Simulation summary

the ScPd3(111)/ZnPtF6(01-12) interface was studied in r²SCAN+rVV10, where its shortest distance across equals 1.95 Å and its interface dipole equals -1.95 eV.
Within DFT (PBEsol), Ni2MoMnTi4 (space group P4/mmm) (remark: without LO-TO splitting) is found to have a highest zone-center phonon of 329 cm-1.
Within r2SCAN meta-GGA, Ca on Hf's site next to F on O's site in monoclinic HfO2 (space group P21/c) (remark: the host may rearrange around Ca_Hf–F_O(+1)) is found to have a metastable transition level above valence band (+1/0) of 0.22 eV.
Within r2SCAN meta-GGA, In substituting for Mg in MgHg3S4 (space group P-43m) (1 in 4) is found to have a substitution energy of 1.99 eV.
InMgAgSe3 (space group Cm) was studied in r²SCAN and r²SCAN+rVV10, where its electronic permittivity equals 6.38, its ionic permittivity equals 2.68, its refractive index equals 2.53, its birefringence equals 0.057, its reflectance below the gap equals 0.187 and its electronic polarisability equals 24.9 Å³ per formula unit.
Within r2SCAN meta-GGA, Ti 2p in ordered TiGe0.125Si0.875 (space group P-1) (reference: titanium, in space group 194) is found to have a binding energy from the Fermi level of 453.95 eV, a binding energy shift of 0.15 eV, an initial state part of the shift of 0.06 eV and a screening part of the shift of 0.09 eV.
Dy_Mo in MoDyO4Cl (space group C2/m) (at the chemical potential limit most favorable to the defect) was studied in r²SCAN with HSE06 band edges (remark: further charges may be stable), where its formation energy with Fermi level at valence band top (charge 0) equals 7.14 eV.
VOF2 (vanadium oxydifluoride) (space group P1) was studied in r²SCAN+U, where its mean Bader basin volume (V) equals 7.1 Å³, its mean Bader basin volume (O) equals 14.9 Å³ and its mean Bader basin volume (F) equals 13.7 Å³.
Al2Ir2NiZr3Mg (space group Amm2) was studied in r2SCAN meta-GGA, where its field gradient Vzz (Mg) equals 0.51 ×10²¹ V/m², its field gradient's asymmetry (Mg) equals 0.74, its quadrupole coupling size (Mg) equals 2.44 MHz, its highest NQR line (Mg) equals 0.673 MHz, its field gradient Vzz (Ni) equals 2.50 ×10²¹ V/m² and its field gradient's asymmetry (Ni) equals 0.50.
Within HSE06 hybrid DFT, MgZnGeO4 (space group Imma) is found to have a density-of-states mass of the electrons in HSE06 of 0.30 mₑ, a complexity factor of the electrons in HSE06 of 1, an electron mass in HSE06, in the lightest direction of 0.29 mₑ, an electron mass in HSE06, in the heaviest direction of 0.33 mₑ, a least vertical distance from the electrons' band to the next, near its edge, in HSE06 of 1.78 eV and an assured complexity factor of the electrons in HSE06 of 1.
ZnZrF6 (zinc hexafluorozirconate) (space group R-3) was studied in r2SCAN meta-GGA, where its electrons per atom (filled shells, Zn 3d) equals 10, its band centre from the valence band top (filled shells, Zn 3d) equals -2.16 eV, its electrons per atom (filled shells, Zr 4d) equals 1.5, its band centre from the valence band top (filled shells, Zr 4d) equals -3.09 eV, its electrons per atom (filled shells, F 2p) equals 5.6 and its band centre from the valence band top (filled shells, F 2p) equals -2.15 eV.
Within r2SCAN meta-GGA, SnTaSe2 (space group P-6m2) is found to have a volume of 23.6 Å³/atom.